Calculated properties

Calculations on WC-type MoN (space group P-6m2) with MS2 yield a conventional cell volume (Z = 1) of 20.11 Å³ and a volume per atom of 10.06 Å³.